| crystal | space group | theory | result |
|---|---|---|---|
| hexagonal thorium diboride (ThB$_2$) | P6/mmm, no. 191 | PBEsol, quasi-harmonic to first order, at constant pressure | C$_p$ at 300 K (PBEsol) 57.0 J/(mol K) |
| rhombohedral ordered Mg$_{0.5}$Cd$_{0.5}$Se | R-3m, no. 166 | PBEsol | entropy at 298.15 K 78.74 J/(mol K) |